Calculated properties

r2SCAN run on KBaHfNbO6 (F-43m), temperature: 300 finished: lattice thermal conductivity along c at 300 K by the Boltzmann equation in r2SCAN = 7.50 W/(m K)
r2SCAN run on AgCuB2Se4 (I-4), temperature: 300 finished: lattice thermal conductivity along c at 300 K by the Boltzmann equation in r2SCAN = 1.77 W/(m K)
r2SCAN run on KBaYWO6 (F-43m), temperature: 300 finished: lattice thermal conductivity along c at 300 K by the Boltzmann equation in r2SCAN = 3.65 W/(m K)